Fe8Co2Si (C2/m, No. 12) by r2SCAN meta-GGA → shear modulus 82.3 GPa, Young's modulus 214 GPa, Poisson ratio 0.30, density 7.80 g/cm³, hydrostatic bulk modulus 181 GPa, universal anisotropy index 2.1
GdLu3O6 (R3, No. 146) by r2SCAN meta-GGA → shear modulus 71 GPa, Young's modulus 185 GPa
La2Ag3Zn4In (P-4m2, No. 115) by r2SCAN meta-GGA → shear modulus 14.2 GPa, Young's modulus 40.1 GPa, Poisson ratio 0.41, density 7.58 g/cm³, hydrostatic bulk modulus 74.4 GPa, universal anisotropy index 1.5
W5MnB18 (P3m1, No. 156) by DFT-LDA → shear modulus 236 GPa, Young's modulus 562 GPa
VW2 (I4/mmm, No. 139) by r2SCAN meta-GGA → shear modulus 112 GPa, Young's modulus 296 GPa, Poisson ratio 0.32, density 15.5 g/cm³, hydrostatic bulk modulus 280 GPa, universal anisotropy index 0.26
Cr2Pd9Ag (P4/mmm, No. 123) by r2SCAN meta-GGA → shear modulus 53.2 GPa, Young's modulus 144 GPa, Poisson ratio 0.35, density 10.8 g/cm³, hydrostatic bulk modulus 165 GPa, universal anisotropy index 1.3
stannite Cu2ZnSiS4 by r2SCAN meta-GGA → shear modulus 39 GPa, Young's modulus 101 GPa
MnAl2Si (P4_2/mnm, No. 136) by r2SCAN meta-GGA → shear modulus 90 GPa, Young's modulus 219 GPa
Co5Ir (P-62m) by r2SCAN meta-GGA → shear modulus 101 GPa, Young's modulus 266 GPa
HfZrSeS5 (Pm) by r2SCAN+rVV10 → shear modulus 24 GPa, Young's modulus 60 GPa
CaV3O8 (C2/m, No. 12) by r2SCAN+U → shear modulus 41 GPa, Young's modulus 102 GPa
ZnInAsTe (R3m, No. 160) by r2SCAN meta-GGA → shear modulus 26 GPa, Young's modulus 68 GPa
LiMgHgBi (F-43m, No. 216) by r2SCAN meta-GGA → shear modulus 21.4 GPa, Young's modulus 54.5 GPa, Poisson ratio 0.27, density 8.00 g/cm³, hydrostatic bulk modulus 40.1 GPa, universal anisotropy index 1.1
Mo3B2S9 (P-62m, No. 189) by r2SCAN+rVV10 → shear modulus 31 GPa, Young's modulus 76 GPa
TiTa11WSi3B14 (Pmmn) by r2SCAN meta-GGA → shear modulus 223 GPa, Young's modulus 531 GPa
BaTeF6 (Fdd2, No. 43) by r2SCAN meta-GGA → shear modulus 17.5 GPa, Young's modulus 45.0 GPa, Poisson ratio 0.28, density 4.88 g/cm³, hydrostatic bulk modulus 33.9 GPa, universal anisotropy index 0.64
Y3NiZn3 (Imm2, No. 44) by r2SCAN meta-GGA → shear modulus 22.0 GPa, Young's modulus 59.7 GPa, Poisson ratio 0.36, density 5.80 g/cm³, hydrostatic bulk modulus 68.1 GPa, universal anisotropy index 1.1
LiAl(SeO4)2 (C2/m) by r2SCAN meta-GGA → shear modulus 40 GPa, Young's modulus 93 GPa
VWO4 (Pbcn, No. 60) by r2SCAN meta-GGA → shear modulus 116 GPa, Young's modulus 299 GPa
La2Cu3Al5 (Ibam, No. 72) by r2SCAN meta-GGA → shear modulus 50.4 GPa, Young's modulus 127 GPa, Poisson ratio 0.26, density 5.22 g/cm³, hydrostatic bulk modulus 86.8 GPa, universal anisotropy index 0.49
La4Ag3Au (Pm) by r2SCAN meta-GGA → shear modulus 15.6 GPa, Young's modulus 42.9 GPa, Poisson ratio 0.37, density 7.87 g/cm³, hydrostatic bulk modulus 56.6 GPa, universal anisotropy index 0.45
Ba2DyCu4O8 (Cmmm, No. 65) by r2SCAN meta-GGA → shear modulus 50.9 GPa, Young's modulus 134 GPa, Poisson ratio 0.31, density 6.76 g/cm³, hydrostatic bulk modulus 112 GPa, universal anisotropy index 1.9
ScRhSi (P-62m, No. 189) by r2SCAN meta-GGA → shear modulus 88.9 GPa, Young's modulus 226 GPa, Poisson ratio 0.27, density 6.21 g/cm³, hydrostatic bulk modulus 162 GPa, universal anisotropy index 0.23
IrPdZn4 (C2/m, No. 12) by r2SCAN meta-GGA → shear modulus 47.9 GPa, Young's modulus 130 GPa, Poisson ratio 0.36, density 11.2 g/cm³, hydrostatic bulk modulus 154 GPa, universal anisotropy index 1.6